First-principles data

We ran r2SCAN + spin-orbit coupling on CdInSbTe (R3m) (remark: The undoped crystal's own electrons and holes change the coefficient by 10 μV/K or more up to 10¹⁸ per cm³ at 600 K and up to 10¹⁹ at 900 K, and the second set's often at heavier doping and lower temperature too. Those values, of which some even have their sign reversed, hang on the gap, and on giving electrons and holes the same relaxation time. r2SCAN usually makes a gap too narrow. HSE06 gives these bands a gap of 0.55 eV) and found that its a-axis electrical conductivity per relaxation time σ/τ of the undoped material at room temperature is 0.0017 ×10¹⁸ per Ω m s, its a-axis electrical conductivity per relaxation time σ/τ of the undoped material at 600 K is 0.11 ×10¹⁸ per Ω m s, its a-axis electrical conductivity per relaxation time σ/τ of the undoped material at 900 K is 0.52 ×10¹⁸ per Ω m s, its intrinsic σ/τ along c at room temperature is 0.00099 ×10¹⁸ per Ω m s, its intrinsic σ/τ along c at 600 K is 0.064 ×10¹⁸ per Ω m s and its intrinsic σ/τ along c at 900 K is 0.31 ×10¹⁸ per Ω m s. When tetragonal MgNbPd₂ (P4/mmm) is calculated with r2SCAN, the λ_dip (reflectance) is 440 nm and the R at the reflectance dip is 45 %. When RbK2Ag3P2 (R-3m) is calculated with AFQMC on cohesion (against r2SCAN+rVV10), the AFQMC correction to the cohesive energy is -0.19 eV atom⁻¹. We ran r2SCAN on monoclinic SrZnAs₂O₇ (P2₁/c) (300 K) and found that its median heat-carrier MFP is 24 nm, its thermal-conductivity-weighted median phonon group velocity is 2.4 km/s and its median phonon scattering time for heat-carrying modes is 7.4 ps. We ran r2SCAN+rVV10 on triclinic TlTcCl₄ (P1̄) and found that its mean Tl Bader volume is 29.1 Å³, its mean Tc Bader volume is 14.9 Å³ and its mean Cl Bader volume is 28.2 Å³. We ran r2SCAN on LaTiPt2Zn (I-4m2) and found that its magnetization is 0.061 T and its electron spin polarisation at ε_F is 21 %. We ran HSE12s on triclinic Ti₂Ta₄Nb(010) surface (P1̄) (12.2 Å thick film) and found that its DOS within ~0.2 eV of E_F is 1.018 states/eV per atom. We ran r2SCAN+rVV10 on orthorhombic VS₂ (Fmm2) and found that its V 3d electron count per atom (filled states) is 3.8, its band center ε_3d − E_VBM of occupied V states is -2.71 eV, its S 3p electron count per atom (filled states) is 4.4 and its band center ε_3p − E_VBM of occupied S states is -3.31 eV. We ran r2SCAN on SrScRhS4 (P21/c) and found that its ΔH_f is -1.66 eV atom⁻¹. We ran r2SCAN+rVV10 on cubic AgCl(100) on tetragonal SnF₄(001) and found that its work of separation is 0.357 J m⁻², its minimum interfacial distance is 2.42 angstrom and its interfacial dipole shift is -1.23 eV. When rhombohedral NaScS₂ (R3̄m) (600 K) is calculated with r2SCAN, the frequency at 50% cumulative lattice thermal conductivity is 109 1/cm and the frequency at 90% cumulative lattice thermal conductivity is 263 1/cm. When monoclinic TaTeBr₉ (P2₁/m) is calculated with HSE06, the computed smallest valence-to-conduction band separation at the same k-point is 2.82 eV, the computed SOC-corrected band gap is 2.67 eV and the computed smallest same-k valence-to-conduction gap with SOC is 2.71 eV. We ran HSE06 on a W dopant on a Ta site (WTa) in monoclinic Ta₂O₃(TeO₃)₂ (P2₁/c) (Wyck. 4e, frac. coords [0.37, 0.0, 0.6]) and found that its (+/0) donor level above the valence band is 3.53 eV, its (+/0) donor level below the conduction band is 1.14 eV, its (2−/3−) triple acceptor level above the valence band is 4.57 eV and its (2−/3−) triple acceptor level below the conduction band is 0.10 eV. We ran r2SCAN on monoclinic NaAg₂CuHf₂O₆ (C2/m) and found that its net magnetization is 0.00 Bohr magnetons per atom. When NaUIBr4 (C2/m) is calculated with r2SCAN+U, the effective mass of holes in a direction inclined at 5° to [101] is 15 m₀. We ran strained cells' levels (r2SCAN, without spin-orbit coupling) on orthorhombic Na₃CuTe₂ (Pnma) (temperature: 600, bands: hse06, carriers: electrons, doping: 19) and found that its electron DP constant is 1.7 eV.